LuBr3 (C2/m); r²SCAN+rVV10; mean atoms-in-molecules (AIM) basin volume for Lu 13.9 Å³; mean atoms-in-molecules (AIM) basin volume for Br 38.5 Å³
Ca2YCu9 (P63/mmc); r²SCAN; imaginary dielectric function ε2 (interband only) at 3 eV 7.1; imaginary dielectric function ε2 (interband only) at 5 eV 6.0